Calculated properties

We ran r²SCAN on Hf4ZnN2 (No. 63) and found that its net magnetic moment is 0.00 μB/formula unit.
We ran r²SCAN+U+rVV10 on TiSnF8 (No. 4) and found that its magnetic moment is 0.00 μB/formula unit.
When Pd8Si (P4/mmm) is calculated with r²SCAN (remark: the magnetic order is undecided), the magnetic moment is 0.70 μB per formula unit.
We ran PBEsol on VCo2Ni6Si2 (Immm) (remark: the magnetic order is undecided) and found that its total magnetic moment is 0.00 μB/formula unit.